Crystal & Space group & Method & Result \\
\hline
C22H12Se4 & P-1 & r2SCAN+rVV10 & volume of the unit cell 864.1 Å³; number of formula units Z 2 \\
rhombohedral Cd2Mg5S7 & R3m, rhombohedral & PET-OMat-S (machine-learned potential) & unit cell volume (hexagonal axes) 1006 Å³; number of atoms in the cell 42 \\
monoclinic Co2WCrO8 & P2, monoclinic & GGA-PBE & unit cell volume (Z = 1) 115.5 Å³; volume per atom 9.624 Å³ \\
orthorhombic Lu3Ir8B6 & Fmmm, orthorhombic & r²SCAN & cell volume (68 atoms) 904.4 Å³ \\